amorphous silicon-nitrogen-oxygen (40 at.% Si, 40 at.% N and 20 at.% O), substitutional Pt impurity at the Si site (Pt(Si)) by HSE06 (remark: this method missed its lab check in oxides; a learned potential made the glass) => site-to-site standard deviation of the vertical transition level (0 → -1) relative to the valence band maximum 0.47 eV, site-to-site standard deviation of the vertical transition level (-1 → 0) relative to the valence band maximum 0.24 eV, site-to-site standard deviation of the vertical transition level (-1 → -2) relative to the valence band maximum 0.31 eV, site-to-site standard deviation of the vertical transition level (-2 → -1) relative to the valence band maximum 0.65 eV